Simulation summary

At the rVV10 level, trigonal PtHf₂Se₄Te₂ [P3m1, trigonal] shows a unit-cell volume of 239.6 Å³ and a number of formula units Z of 1.